Computed values

Task: estimate the DFT-r2SCAN result for Hf4CoGe [P4/mcc].
Answer: conventional cell volume 223.4 Å³, number of atoms in the cell 12 and volume per atom 18.62 Å³

Q: What does DFT-PBEsol give for ZnSe (zinc selenide) [P42/mnm]?
A: The conventional cell volume (8 atoms) is 188.4 Å³ and the volume per atom is 23.54 Å³.

Q: What does DFT-r2SCAN give for Li2RhNpO6 [P21/c]?
A: The conventional cell volume is 215.4 Å³ and the number of atoms in the cell is 20.

Q: What does DFT-HSE06 give for CaAg2Ga3 [P6/mmm]?
A: The conventional cell volume is 117.8 Å³, the number of atoms in the cell is 6 and the volume per atom is 19.63 Å³.

Q: What does r2SCAN+rVV10 give for Cd2TaF6 [P-1]?
A: The conventional cell volume (18 atoms) is 303.7 Å³ and the volume per atom is 16.87 Å³.

Task: estimate the DFT-r2SCAN result for Sc2TiN3 [C2/m].
Answer: conventional cell volume 254.9 Å³, number of formula units Z 4 and volume per atom 10.62 Å³

Task: estimate the DFT-PBEsol result for B1 scandium arsenide.
Answer: conventional cell volume 158.6 Å³, number of atoms in the cell 8 and volume per atom 19.83 Å³

Q: What does r2SCAN+rVV10 give for PbO [Pmn21]?
A: The conventional cell volume is 74.87 Å³, the number of atoms in the cell is 4 and the volume per atom is 18.72 Å³.

Task: estimate the DFT-r2SCAN result for ZnAl2B2ON4 [P21].
Answer: conventional cell volume 393.6 Å³ and number of formula units Z 4

Task: estimate the r2SCAN+rVV10 result for AgTeCl5 [Cc].
Answer: conventional cell volume 791.0 Å³ and number of formula units Z 4

Task: estimate the SevenNet-l3i5 (machine-learned potential) result for Fe4GaGe3 [R3].
Answer: conventional cell volume (hexagonal axes) 309.8 Å³ and number of atoms in the cell 24

Task: estimate the PET-OMat-S (machine-learned potential) result for K2PtCl6-type Rb2MoCl6.
Answer: conventional cell volume (36 atoms) 1082 Å³

Q: What does SevenNet-0 (machine-learned potential) give for Sr2Ca3Bi2O2 [P-4m2]?
A: The conventional cell volume (Z = 1) is 241.8 Å³.

Task: estimate the DFT-r2SCAN result for RhCuAl3 [I4mm].
Answer: conventional cell volume 137.0 Å³ and number of formula units Z 2

Task: estimate the DFT-PBEsol result for BaSrBiSbO6 [F-43m].
Answer: conventional cell volume (Z = 4) 616.6 Å³

Q: What does DFT-r2SCAN give for Sr2CaBr6 [Pnnm]?
A: The conventional cell volume is 655.4 Å³, the number of formula units Z is 2 and the volume per atom is 36.41 Å³.